Simulation summary

crystal; space group; functional; result
Pb6HgSTe6; R3m; DFT (PBEsol); "unit cell volume (hexagonal axes) 1313 Å³; number of atoms in the cell 42"
V₃C; Pnma; DFT (PBEsol); "conventional cell volume 170.8 Å³; number of atoms in the cell 16; volume per atom 10.67 Å³"